{"formula": "BaSi", "sg": "Cmcm", "case": "holes", "xc": "r2SCAN+SOC", "remark": "The undoped crystal's own electrons and holes change the coefficient by 10 μV/K or more up to 10²⁰ per cm³ at 300 K, up to 10²⁰ at 600 K and up to 10²¹ at 900 K, and the second set's often at heavier doping and lower temperature too. Those values, of which some even have their sign reversed, hang on the overlap, and on giving electrons and holes the same relaxation time. r2SCAN can close a real gap. HSE06 gives these bands no gap", "maximum PF/τ at 300 K [×10¹⁰ W/(m K² s)]": 1.2, "maximum PF/τ at 600 K [×10¹⁰ W/(m K² s)]": 2.9, "maximum PF/τ at 900 K [×10¹⁰ W/(m K² s)]": 3.1}
{"formula": "indium(II) telluride (InTe)", "sg": "R3m, no. 160", "case": "electron transport", "xc": "HSE06+SOC", "maximum PF/τ at 300 K [×10¹⁰ W/(m K² s)]": 8.9, "maximum PF/τ at 600 K [×10¹⁰ W/(m K² s)]": 25, "maximum PF/τ at 900 K [×10¹⁰ W/(m K² s)]": 49}
{"formula": "Ba2SiP2", "sg": "P21/c, no. 14", "case": "electron transport", "xc": "r2SCAN+SOC", "remark": "The undoped crystal's own electrons and holes change the coefficient by 10 μV/K or more up to 10¹⁸ per cm³ at 600 K and up to 10¹⁹ at 900 K, and the second set's often at heavier doping and lower temperature too. Those values hang on the gap, and on giving electrons and holes the same relaxation time. r2SCAN usually makes a gap too narrow. HSE06 gives these bands a gap of 0.80 eV", "maximum PF/τ at 300 K [×10¹⁰ W/(m K² s)]": 6.3, "maximum PF/τ at 600 K [×10¹⁰ W/(m K² s)]": 17, "maximum PF/τ at 900 K [×10¹⁰ W/(m K² s)]": 28}
{"formula": "molybdenum dioxydifluoride (MoO2F2)", "sg": "Pmc21, no. 26", "case": "electron transport", "xc": "r2SCAN+SOC", "maximum PF/τ at 300 K [×10¹⁰ W/(m K² s)]": 12, "maximum PF/τ at 600 K [×10¹⁰ W/(m K² s)]": 23, "maximum PF/τ at 900 K [×10¹⁰ W/(m K² s)]": 33}
{"formula": "Nb2FePdSn2", "sg": "I-42d", "case": "electrons", "xc": "r2SCAN+SOC", "remark": "The undoped crystal's own electrons and holes change the coefficient by 10 μV/K or more up to 10¹⁸ per cm³ at 600 K and up to 10¹⁹ at 900 K, and the second set's often at heavier doping and lower temperature too. Those values hang on the gap, and on giving electrons and holes the same relaxation time. HSE06 gives these bands a gap of 0.81 eV", "highest power factor normalised by the relaxation time at 300 K with a Seebeck coefficient of magnitude no less than 100 microvolts per K [×10¹⁰ W/(m K² s)]": 13}
{"formula": "Gd2S3-type Y2O3", "sg": "Pnma", "case": "electrons", "xc": "HSE06+SOC", "maximum PF/τ at 300 K [×10¹⁰ W/(m K² s)]": 3.4, "maximum PF/τ at 600 K [×10¹⁰ W/(m K² s)]": 9.5, "maximum PF/τ at 900 K [×10¹⁰ W/(m K² s)]": 16}
{"formula": "NbSe2Cl2", "sg": "P-1, no. 2", "case": "electron transport", "xc": "HSE06+SOC", "maximum PF/τ at 300 K [×10¹⁰ W/(m K² s)]": 18, "maximum PF/τ at 600 K [×10¹⁰ W/(m K² s)]": 27, "maximum PF/τ at 900 K [×10¹⁰ W/(m K² s)]": 30}
{"formula": "HfCu2Ba2Se5", "sg": "C2/m, no. 12", "case": "electron transport", "xc": "HSE06+SOC", "maximum PF/τ at 600 K [×10¹⁰ W/(m K² s)]": 16}
{"formula": "SrCaZnAsP", "sg": "Cmc21", "case": "electrons", "xc": "r2SCAN+SOC", "maximum PF/τ at 300 K [×10¹⁰ W/(m K² s)]": 4.6, "maximum PF/τ at 600 K [×10¹⁰ W/(m K² s)]": 14, "maximum PF/τ at 900 K [×10¹⁰ W/(m K² s)]": 25}
{"formula": "Mg2Ga2S5", "sg": "P-3m1", "case": "holes", "xc": "r2SCAN+SOC", "maximum PF/τ at 300 K [×10¹⁰ W/(m K² s)]": 9.1, "maximum PF/τ at 600 K [×10¹⁰ W/(m K² s)]": 20, "maximum PF/τ at 900 K [×10¹⁰ W/(m K² s)]": 32}
{"formula": "K2NiF4-type dibarium stannate", "case": "electron transport", "xc": "r2SCAN+SOC", "maximum PF/τ at 300 K [×10¹⁰ W/(m K² s)]": 2.6, "maximum PF/τ at 600 K [×10¹⁰ W/(m K² s)]": 7.1, "maximum PF/τ at 900 K [×10¹⁰ W/(m K² s)]": 14}
{"formula": "gallium orthoniobate (GaNbO4)", "sg": "C2/m, no. 12", "case": "positive charge carriers (holes)", "xc": "HSE06+SOC", "maximum PF/τ at 300 K [×10¹⁰ W/(m K² s)]": 20, "maximum PF/τ at 600 K [×10¹⁰ W/(m K² s)]": 35, "maximum PF/τ at 900 K [×10¹⁰ W/(m K² s)]": 43}
{"formula": "Mg2HgS3", "sg": "Fdd2", "case": "electrons", "xc": "HSE06+SOC", "maximum PF/τ at 300 K [×10¹⁰ W/(m K² s)]": 2.0, "maximum PF/τ at 600 K [×10¹⁰ W/(m K² s)]": 5.6, "maximum PF/τ at 900 K [×10¹⁰ W/(m K² s)]": 9.8}
{"formula": "β-hafnium chloronitride", "case": "positive charge carriers (holes)", "xc": "r2SCAN+SOC", "maximum PF/τ at 300 K [×10¹⁰ W/(m K² s)]": 4.1, "maximum PF/τ at 600 K [×10¹⁰ W/(m K² s)]": 9.7, "maximum PF/τ at 900 K [×10¹⁰ W/(m K² s)]": 18}
{"formula": "MgCaSrBaSi2O8", "sg": "P3m1, no. 156", "case": "positive charge carriers (holes)", "xc": "r2SCAN+SOC", "maximum PF/τ at 300 K [×10¹⁰ W/(m K² s)]": 22, "maximum PF/τ at 600 K [×10¹⁰ W/(m K² s)]": 31, "maximum PF/τ at 900 K [×10¹⁰ W/(m K² s)]": 35}
{"formula": "K2PtAs2", "sg": "Cmcm", "case": "holes", "xc": "HSE06+SOC", "maximum PF/τ at 300 K [×10¹⁰ W/(m K² s)]": 29, "maximum PF/τ at 600 K [×10¹⁰ W/(m K² s)]": 44, "maximum PF/τ at 900 K [×10¹⁰ W/(m K² s)]": 51}
{"formula": "InBiBa4O8", "sg": "Cmmm, no. 65", "case": "electron transport", "xc": "HSE06+SOC", "maximum PF/τ at 300 K [×10¹⁰ W/(m K² s)]": 2.9, "maximum PF/τ at 600 K [×10¹⁰ W/(m K² s)]": 7.7, "maximum PF/τ at 900 K [×10¹⁰ W/(m K² s)]": 14}
{"formula": "TiZr2Pb3O9", "sg": "Cm, no. 8", "case": "positive charge carriers (holes)", "xc": "r2SCAN+SOC", "highest power factor normalised by the relaxation time at 300 K with a Seebeck coefficient of magnitude no less than 100 microvolts per K [×10¹⁰ W/(m K² s)]": 10}
{"formula": "ZnAg2GeTe4", "sg": "I-4, no. 82", "case": "electron transport", "xc": "r2SCAN+SOC", "remark": "The undoped crystal's own electrons and holes change the coefficient by 10 μV/K or more up to 10¹⁸ per cm³ at 600 K and up to 10¹⁹ at 900 K, and the second set's often at heavier doping and lower temperature too. Those values hang on the gap, and on giving electrons and holes the same relaxation time. r2SCAN usually makes a gap too narrow. HSE06 gives these bands a gap of 0.72 eV", "maximum PF/τ at 300 K [×10¹⁰ W/(m K² s)]": 5.0, "maximum PF/τ at 600 K [×10¹⁰ W/(m K² s)]": 14, "maximum PF/τ at 900 K [×10¹⁰ W/(m K² s)]": 23}
{"formula": "GaZn2AsO6", "sg": "C2/c, no. 15", "case": "electron transport", "xc": "r2SCAN+SOC", "maximum PF/τ at 300 K [×10¹⁰ W/(m K² s)]": 2.1, "maximum PF/τ at 600 K [×10¹⁰ W/(m K² s)]": 5.8, "maximum PF/τ at 900 K [×10¹⁰ W/(m K² s)]": 10}
{"formula": "silver tetrathioarsenate (Ag3AsS4)", "sg": "P-43n, no. 218", "case": "electron transport", "xc": "HSE06+SOC", "maximum PF/τ at 300 K [×10¹⁰ W/(m K² s)]": 2.1, "maximum PF/τ at 600 K [×10¹⁰ W/(m K² s)]": 12, "maximum PF/τ at 900 K [×10¹⁰ W/(m K² s)]": 27}
{"formula": "GaInCuAgTe4", "sg": "I-4, no. 82", "case": "positive charge carriers (holes)", "xc": "HSE06+SOC", "maximum PF/τ at 300 K [×10¹⁰ W/(m K² s)]": 5.1, "maximum PF/τ at 600 K [×10¹⁰ W/(m K² s)]": 15, "maximum PF/τ at 900 K [×10¹⁰ W/(m K² s)]": 29}
{"formula": "ordered In0.5Ga0.5F3", "sg": "R-3, no. 148", "case": "positive charge carriers (holes)", "xc": "r2SCAN+SOC", "remark": "The holes are so heavy that they may hop rather than move in bands, which the calculation assumes", "maximum PF/τ at 300 K [×10¹⁰ W/(m K² s)]": 16, "maximum PF/τ at 600 K [×10¹⁰ W/(m K² s)]": 15, "maximum PF/τ at 900 K [×10¹⁰ W/(m K² s)]": 13}
{"formula": "ZnAu2(CN)8·8H2O", "sg": "P-1, no. 2", "case": "electron transport", "xc": "HSE06+SOC", "maximum PF/τ at 300 K [×10¹⁰ W/(m K² s)]": 8.8, "maximum PF/τ at 600 K [×10¹⁰ W/(m K² s)]": 13, "maximum PF/τ at 900 K [×10¹⁰ W/(m K² s)]": 13}
{"formula": "Mg2Sn2As3P", "sg": "C2", "case": "holes", "xc": "r2SCAN+SOC", "maximum PF/τ at 300 K [×10¹⁰ W/(m K² s)]": 10, "maximum PF/τ at 600 K [×10¹⁰ W/(m K² s)]": 34, "maximum PF/τ at 900 K [×10¹⁰ W/(m K² s)]": 58}
{"formula": "KBrF6", "sg": "R-3m", "case": "holes", "xc": "r2SCAN+SOC", "maximum PF/τ at 300 K [×10¹⁰ W/(m K² s)]": 14, "maximum PF/τ at 600 K [×10¹⁰ W/(m K² s)]": 21, "maximum PF/τ at 900 K [×10¹⁰ W/(m K² s)]": 21}
{"formula": "PdLaSb", "sg": "P63/mmc, no. 194", "case": "electron transport", "xc": "r2SCAN+SOC", "remark": "The undoped crystal's own electrons and holes change the coefficient by 10 μV/K or more up to 10²¹ per cm³ at 300 K, up to 10²¹ at 600 K and up to 10²¹ at 900 K, and the second set's often at heavier doping and lower temperature too. Those values, of which some even have their sign reversed, hang on the overlap, and on giving electrons and holes the same relaxation time", "maximum PF/τ at 300 K [×10¹⁰ W/(m K² s)]": 26, "maximum PF/τ at 600 K [×10¹⁰ W/(m K² s)]": 33, "maximum PF/τ at 900 K [×10¹⁰ W/(m K² s)]": 25}
{"formula": "Sr6YScB6O18", "sg": "R-3, no. 148", "case": "positive charge carriers (holes)", "xc": "HSE06+SOC", "remark": "The holes are so heavy that they may hop rather than move in bands, which the calculation assumes", "maximum PF/τ at 300 K [×10¹⁰ W/(m K² s)]": 8.8, "maximum PF/τ at 600 K [×10¹⁰ W/(m K² s)]": 8.6, "maximum PF/τ at 900 K [×10¹⁰ W/(m K² s)]": 7.9}
{"formula": "Cd2GeAs4", "sg": "Pnma, no. 62", "case": "positive charge carriers (holes)", "xc": "r2SCAN+SOC", "remark": "The undoped crystal's own electrons and holes change the coefficient by 10 μV/K or more up to 10¹⁸ per cm³ at 600 K and up to 10¹⁹ at 900 K, and the second set's often at heavier doping and lower temperature too. Those values, of which some even have their sign reversed, hang on the gap, and on giving electrons and holes the same relaxation time. r2SCAN usually makes a gap too narrow. HSE06 gives these bands a gap of 0.66 eV", "highest power factor normalised by the relaxation time at 300 K with a Seebeck coefficient of magnitude no less than 100 microvolts per K [×10¹⁰ W/(m K² s)]": 3.3, "highest power factor normalised by the relaxation time at 600 K with a Seebeck coefficient of magnitude no less than 100 microvolts per K [×10¹⁰ W/(m K² s)]": 18}
{"formula": "magnesium scandium sulfide (MgSc2S4)", "sg": "Fd-3m, no. 227", "case": "positive charge carriers (holes)", "xc": "HSE06+SOC", "highest power factor normalised by the relaxation time at 300 K with a Seebeck coefficient of magnitude no less than 100 microvolts per K [×10¹⁰ W/(m K² s)]": 11}
{"formula": "BiSrF7", "sg": "P21/m, no. 11", "case": "electron transport", "xc": "r2SCAN+SOC", "maximum PF/τ at 300 K [×10¹⁰ W/(m K² s)]": 3.7, "maximum PF/τ at 600 K [×10¹⁰ W/(m K² s)]": 9.2, "maximum PF/τ at 900 K [×10¹⁰ W/(m K² s)]": 13}
{"formula": "In4CdP4Se", "sg": "R3m, no. 160", "case": "positive charge carriers (holes)", "xc": "r2SCAN+SOC", "remark": "The undoped crystal's own electrons and holes change the coefficient by 10 μV/K or more up to 10¹⁸ per cm³ at 900 K, and the second set's often at heavier doping and lower temperature too. Those values hang on the gap, and on giving electrons and holes the same relaxation time. r2SCAN usually makes a gap too narrow. HSE06 gives these bands a gap of 1.24 eV", "maximum PF/τ at 300 K [×10¹⁰ W/(m K² s)]": 5.0, "maximum PF/τ at 600 K [×10¹⁰ W/(m K² s)]": 17, "maximum PF/τ at 900 K [×10¹⁰ W/(m K² s)]": 33}